Simulation summary

1. lanthanum titanium aluminum oxide (LaTiAl2O6) (space group P-3m1, #164): SCAN (remark: another spin order may be lower) magnetic moment 1.0 μB/formula unit
2. rubidium silver tin sulfide (Rb2AgSn3S8) (space group R3m, #160): r²SCAN+rVV10 magnetic moment 0.00 μB/formula unit